DFT results

Task: estimate the hybrid DFT (HSE06) result for N at the O position paired with Sr at the Hf position (N<sub>O</sub>–Sr<sub>Hf</sub>) in m-hafnium oxide (remark: N_O–Sr_Hf(0) has rearranged away from the named sites; the host may rearrange around N_O–Sr_Hf(0)).
Answer: transition level above valence band (+2/0) 1.91 eV, transition level below conduction band (+2/0) 3.78 eV, transition level above valence band (0/-1) 2.22 eV and transition level below conduction band (0/-1) 3.46 eV

Q: What does hybrid DFT (HSE06) give for interstitial Cu in PdSO4 in C2/c?
A: The transition level above valence band (+1/0) is 1.93 eV and the transition level below conduction band (+1/0) is 1.22 eV.

Task: estimate the r2SCAN+rVV10 with HSE06 band edges result for Sb on Te's site in SrLaSbTe in R3m.
Answer: transition level above valence band (0/-1) 0.03 eV and transition level below conduction band (0/-1) 0.89 eV

Q: What does hybrid DFT (HSE06) give for a vacant Te site (Vac<sub>Te</sub>) in bodieite (Bi<sub>2</sub>SO<sub>10</sub>Te<sub>2</sub>) (remark: further charges may be stable)?
A: The transition level above valence band (+2/+1) is 0.98 eV, the transition level below conduction band (+2/+1) is 3.96 eV, the transition level above valence band (+1/0) is 1.59 eV, the transition level below conduction band (+1/0) is 3.35 eV, the transition level above valence band (0/-4) is 2.33 eV and the transition level below conduction band (0/-4) is 2.61 eV.

Q: What does hybrid DFT (HSE06) give for Cl at the O position (Cl<sub>O</sub>) in tilasite (CaMgAsO<sub>4</sub>F) (site 8f at 0.18 0.44 0.92)?
A: The transition level above valence band (+1/-1) is 4.17 eV and the transition level below conduction band (+1/-1) is 2.15 eV.

Q: What does r2SCAN with HSE06 band edges give for a H interstitial defect (H<sub>i</sub>) in cubic Sc<sub>4</sub>C<sub>3</sub> in #220?
A: The transition level above valence band (+1/-1) is 0.34 eV and the transition level below conduction band (+1/-1) is 0.67 eV.

Q: What does DFT (r2SCAN) give for Mo on Si's site in amorphous SiO2 (mean over sites) (remark: the same calculation in HSE06 failed its lab check; a learned potential made the glass)?
A: The transition level above valence band (+2/+1) is 0.74 eV, the transition level above valence band (+1/0) is 2.61 eV and the transition level above valence band (0/-1) is 4.97 eV.

Q: What does DD-RSH-CAM give for a vacant P site (Vac<sub>P</sub>) in tetragonal ordered CdGe<sub>0.5</sub>Si<sub>0.5</sub>P<sub>2</sub> in #82 (remark: further charges may be stable)?
A: The transition level above valence band (-1/-2) is 1.98 eV and the transition level below conduction band (-1/-2) is 0.11 eV.

Task: estimate the DD-RSH-CAM result for a Mg-on-Hf antisite (Mg<sub>Hf</sub>) in orthorhombic Hf<sub>2</sub>MgO<sub>5</sub> in #63.
Answer: transition level above valence band (0/-2) 3.24 eV and transition level below conduction band (0/-2) 4.82 eV

Task: estimate the r2SCAN with HSE06 band edges result for a vacant B site (Vac<sub>B</sub>) in orthorhombic bismuth triborate (site 4a at 0.0 0.82 0.08) (remark: further charges may be stable).
Answer: transition level above valence band (+3/+1) 0.80 eV, transition level below conduction band (+3/+1) 4.58 eV, transition level above valence band (+1/0) 1.33 eV, transition level below conduction band (+1/0) 4.04 eV, transition level above valence band (0/-1) 1.36 eV and transition level below conduction band (0/-1) 4.01 eV

Q: What does hybrid DFT (HSE06) give for Ti at the Ta position (Ti<sub>Ta</sub>) in rhombohedral TaBa<sub>3</sub>NaO<sub>6</sub> in #167?
A: The transition level above valence band (+1/-1) is 1.21 eV and the transition level below conduction band (+1/-1) is 3.71 eV.

Task: estimate the DD-RSH-CAM result for a vacant Si site (Vac<sub>Si</sub>) in orthorhombic Ca<sub>3</sub>SiO in #74 (remark: further charges may be stable).
Answer: transition level above valence band (+2/+1) 0.49 eV, transition level below conduction band (+2/+1) 0.01 eV, transition level above valence band (+1/0) 0.50 eV and transition level below conduction band (+1/0) 0.00 eV